Simulation summary

[r²SCAN+U] CrCa2F6 (space group P4_2/mnm, tetragonal): mean Cr spin magnetic moment including the spin polarization it induces = 4 Bohr magnetons
[r²SCAN] Cu3VS3Se (space group R3m), +1.5% uniaxial strain along [11-20]: mean atomic volume = 20 Å3/atom
[r²SCAN] TaCaAsO6 (space group P-31c, trigonal): static dielectric constant = 14
[r²SCAN] Al2CoTi6 (space group P-62m, hexagonal) (remark: metallic, and in good metals electrons carry most of the heat): Pugh's ductility index (B/G) = 1.95, longitudinal speed of sound = 6.73 km s⁻¹, shear-wave speed cs = 3.72 km s⁻¹, Debye velocity = 4.14 km s⁻¹, Debye temperature = 488 K, minimum lattice thermal conductivity κ_min = 1.2 W m⁻¹ K⁻¹